Simulation summary

Ca3Pd2Zn2P4 in P-3m1 / r²SCAN / volume 19.5 Å³ per atom
CaGa2O4 in P21/c, at 600 K / r²SCAN / cubic forces at classical thermal displacements percent of harmonic 24 / four phonon percent of heat carrying phonons scattering 26 / tunnelling percent of conductivity 59
W7Mo in Im-3m / r²SCAN / plasma energy 7.4 eV / root mean square Fermi speed 0.93 ×10⁶ m/s / states of both spins at Fermi level 0.39 per eV per atom / electron phonon coupling lambda 0.28 / transport electron phonon coupling 0.27 / phonon energy below which half of the transport coupling lies 20 meV
Co₃Ge in Pm3̄m / WC / density of states within about 0.4 eV of the Fermi level 1.630 states/eV per atom / spin polarisation near the Fermi level -63.93 % / largest spin moment on one atom 1.061 μB